Calculated properties

compound & space group & method & remark & alloy formation enthalpy from the Fm3̄m parent compounds SrCl₂ and BaCl₂ [meV atom⁻¹] \\
\hline
ordered Ba₀.₅Sr₀.₅Cl₂ & P4/mmm, tetragonal & hybrid DFT (HSE06) & doubtful: it includes the strain energy of another functional's geometry & 7.782 \\